First-principles data

Task: estimate the DFT-PBEsol result for Ag5SbO4Se in P4/nmm.
Answer: cell volume (Z = 2) 366.1 Å³

Q: What does DFT-r2SCAN give for ScZr2 intermetallic in R-3m?
A: The volume of the unit cell (hexagonal axes) is 215.1 Å³, the number of atoms in the cell is 9 and the volume per atom is 23.90 Å³.